Calculated properties

Calculations on La6AsP2Te3 (C2/m) with r2SCAN+rVV10 yield a states at the Fermi level per eV per atom of its element (Te 5p) of 0.072.

With r2SCAN+rVV10, we obtain for RbHPo (Amm2) a states at the Fermi level per eV per atom of its element (H 1s) of 0.001 and a states at the Fermi level per eV per atom of its element (Po 6p) of 1.36.

Calculations on La6Ag5Zn (Immm) with r²SCAN yield a states at the Fermi level per eV per atom of its element (La 5d) of 1.16, a states at the Fermi level per eV per atom of its element (La 4f) of 0.12, a states at the Fermi level per eV per atom of its element (Ag 4d) of 0.072 and a states at the Fermi level per eV per atom of its element (Zn 3d) of 0.016.

Calculations on AuZr (P4/mmm) with r²SCAN yield a states at the Fermi level per eV per atom of its element (Zr 4d) of 1.21 and a states at the Fermi level per eV per atom of its element (Au 5d) of 0.14.

With r2SCAN+U, we obtain for OsCuYb2O6 (C2/m) a states at the Fermi level per eV per atom of its element (Yb 5d) of 0.055, a states at the Fermi level per eV per atom of its element (Yb 4f) of 4.72, a states at the Fermi level per eV per atom of its element (Cu 3d) of 0.94, a states at the Fermi level per eV per atom of its element (Os 5d) of 0.44 and a states at the Fermi level per eV per atom of its element (O 2p) of 0.10.

With r²SCAN, we obtain for Fe4ErB (P6/mmm) a states at the Fermi level per eV per atom of its element (Er 5d) of 0.26, a states at the Fermi level per eV per atom of its element (Fe 3d) of 0.36 and a states at the Fermi level per eV per atom of its element (B 2p) of 0.20.

With r²SCAN, we obtain for GaTi4C2Se (P-6m2) a states at the Fermi level per eV per atom of its element (Ti 3d) of 0.44, a states at the Fermi level per eV per atom of its element (Ga 4s) of 0.021, a states at the Fermi level per eV per atom of its element (Ga 4p) of 0.13, a states at the Fermi level per eV per atom of its element (C 2p) of 0.023 and a states at the Fermi level per eV per atom of its element (Se 4p) of 0.031.

With r2SCAN+U, we obtain for Fe6Co2CaSr7O24 (Amm2) a states at the Fermi level per eV per atom of its element (Sr 4d) of 0.002, a states at the Fermi level per eV per atom of its element (Ca 3d) of 0.002, a states at the Fermi level per eV per atom of its element (Co 3d) of 0.12, a states at the Fermi level per eV per atom of its element (Fe 3d) of 0.11 and a states at the Fermi level per eV per atom of its element (O 2p) of 0.14.

Calculations on LaMg7Ag5 (Imm2) with r²SCAN yield a states at the Fermi level per eV per atom of its element (La 5d) of 2.16, a states at the Fermi level per eV per atom of its element (La 4f) of 0.12 and a states at the Fermi level per eV per atom of its element (Ag 4d) of 0.045.

Calculations on La4InSbN (Cmcm) with r2SCAN+rVV10 yield a states at the Fermi level per eV per atom of its element (N 2p) of 0.062.

With r²SCAN, we obtain for La5Y2In (Fmm2) a states at the Fermi level per eV per atom of its element (La 5d) of 1.28, a states at the Fermi level per eV per atom of its element (La 4f) of 0.16, a states at the Fermi level per eV per atom of its element (Y 4d) of 1.25, a states at the Fermi level per eV per atom of its element (In 5s) of 0.033 and a states at the Fermi level per eV per atom of its element (In 5p) of 0.63.

With r²SCAN, we obtain for ZrTaNi (Fmmm) a states at the Fermi level per eV per atom of its element (Zr 4d) of 0.71, a states at the Fermi level per eV per atom of its element (Ta 5d) of 0.89 and a states at the Fermi level per eV per atom of its element (Ni 3d) of 0.33.

Calculations on Au10AgSr (Pmmm) with r²SCAN yield a states at the Fermi level per eV per atom of its element (Sr 4d) of 0.27, a states at the Fermi level per eV per atom of its element (Ag 4d) of 0.013 and a states at the Fermi level per eV per atom of its element (Au 5d) of 0.070.

With r2SCAN+rVV10, we obtain for AlAg2Cl6 (C2/c) a states at the Fermi level per eV per atom of its element (Ag 4d) of 0.62, a states at the Fermi level per eV per atom of its element (Al 3p) of 0.007 and a states at the Fermi level per eV per atom of its element (Cl 3p) of 0.29.

With r²SCAN, we obtain for Ag5Ca4Ge3 (Cm) a states at the Fermi level per eV per atom of its element (Ca 3d) of 0.32, a states at the Fermi level per eV per atom of its element (Ag 4d) of 0.034, a states at the Fermi level per eV per atom of its element (Ge 4s) of 0.021 and a states at the Fermi level per eV per atom of its element (Ge 4p) of 0.31.

With r²SCAN, we obtain for In4CoY (Cmcm) a states at the Fermi level per eV per atom of its element (Y 4d) of 0.37, a states at the Fermi level per eV per atom of its element (Co 3d) of 0.78, a states at the Fermi level per eV per atom of its element (In 5s) of 0.042 and a states at the Fermi level per eV per atom of its element (In 5p) of 0.19.